Simulation summary

Task: estimate the DFT-HSE06 result for Li₂Cu (P4/mmm, #123).
Answer: calculated band-gap energy 0.00 eV

Q: What does r2SCAN+U+rVV10 give for manganese(IV) fluoride (MnF₄) (C2/c, #15)?
A: The magnetic moment is 0.00 Bohr magnetons per atom.